Ge₅La₈Pb (I4̄) by r2SCAN → conventional cell volume (28 atoms) 854.6 Å³, volume per atom 30.52 Å³
MoRu₂W (I4/mmm) by LAK → conventional cell volume 121.9 Å³, number of formula units Z 2
PbSn₂Te₃ (Cmc2₁) by r2SCAN+rVV10 → conventional cell volume 788.2 Å³, number of atoms in the cell 24, volume per atom 32.84 Å³
Ta4VN5 (P-6m2) by r2SCAN → conventional cell volume 103.7 Å³, number of formula units Z 1
Zn4RhCu (I4/mmm) by PBEsol → conventional cell volume 191.2 Å³, number of formula units Z 2
Al₅Mo (R3̄c) by LDA → conventional cell volume (hexagonal axes, 36 atoms) 535.0 Å³, volume per atom 14.86 Å³
In3Sn (P63/mmc) by r2SCAN → conventional cell volume (8 atoms) 213.3 Å³
SbSrTi (I4/mmm) by r2SCAN → conventional cell volume 332.7 Å³, number of formula units Z 4, volume per atom 27.73 Å³
BaCdFP (P4/nmm) by SevenNet-l3i5 (machine-learned potential) → conventional cell volume 185.7 Å³, number of atoms in the cell 8, volume per atom 23.21 Å³
GaInTe₂ (P4/mmm) by r2SCAN → conventional cell volume 111.8 Å³, number of formula units Z 1, volume per atom 27.95 Å³
Pd₇PtW (Imm2) by EAM (force field) → conventional cell volume 271.8 Å³, number of atoms in the cell 18
Br₄OW (I4) by rev-vdW-DF2 → conventional cell volume (Z = 2) 314.1 Å³, volume per atom 26.17 Å³
Ba₃Fe₂O₉Ru (P3̄m1) by r2SCAN+U → conventional cell volume 195.6 Å³, number of atoms in the cell 15, volume per atom 13.04 Å³
BaCo₄P₈Sr (P4/mmm) by r2SCAN → conventional cell volume 234.6 Å³, number of formula units Z 1
CdI2-type VCl2 (P-3m1) by HSE06 → conventional cell volume (3 atoms) 75.60 Å³
Al₃As₄In (Pm) by PBE+D3(BJ) → conventional cell volume 192.5 Å³, number of formula units Z 1
AlCaGaZn₂ (F222) by HSE12 → conventional cell volume 385.9 Å³, number of atoms in the cell 20, volume per atom 19.29 Å³
SmZnPO (P4/nmm) by r2SCAN → conventional cell volume 136.4 Å³, number of atoms in the cell 8
CuLa₃Se₇Sn (P6₃) by PET-MAD-S 1.6+D3(BJ) (machine-learned potential) → conventional cell volume 622.7 Å³, number of atoms in the cell 24, volume per atom 25.95 Å³
HgO₂Zn (R3m) by r2SCAN → conventional cell volume (hexagonal axes) 341.6 Å³, number of formula units Z 6
CsPSn (R3m) by PBEsol → conventional cell volume (hexagonal axes) 290.0 Å³, number of atoms in the cell 9
BaBiIn₃ (Fmm2) by r2SCAN → conventional cell volume 662.7 Å³, number of atoms in the cell 20
RaNbVN4 (I4mm) by r2SCAN → conventional cell volume 226.1 Å³, number of atoms in the cell 14
BiCa₂₃Ge₄O₃₂ (Amm2) by HSE06 → conventional cell volume (Z = 2) 1681 Å³
H₆K₂Na₂Pt (R3̄m) by r2SCAN → conventional cell volume (hexagonal axes) 679.8 Å³, number of formula units Z 3
C₂SiTi (R3m) by PBE → conventional cell volume (hexagonal axes, Z = 3) 142.1 Å³
CoFeSn (P6₃/mmc) by PBEsol → conventional cell volume (6 atoms) 82.30 Å³
hcp Al (P6₃/mmc) by EAM (force field) → conventional cell volume 34.03 Å³, number of atoms in the cell 2, volume per atom 17.02 Å³
AlCuHg₂Te₄ (Pmn2₁) by r2SCAN → conventional cell volume (Z = 2) 497.8 Å³
AlN₄Y₃ (R3̄m) by r2SCAN → conventional cell volume (hexagonal axes) 313.1 Å³, number of formula units Z 3, volume per atom 13.05 Å³
HNaO (P6₃/mcm) by r2SCAN → conventional cell volume 172.6 Å³, number of atoms in the cell 18
FeGaRhTa (F4̄3m) by r2SCAN → conventional cell volume (16 atoms) 225.6 Å³